We ran hybrid DFT (HSE06) on F_O in rutile germanium dioxide (remark: shallow levels aren't counted) and found that its charge state stable across the entire band gap is 1 e.
When an Al_Ga-Zr_Ga pair in β-gallium oxide in C2/m is calculated with hybrid DFT (HSE06) (remark: shallow levels aren't counted), the charge state stable across the entire band gap is 1 e.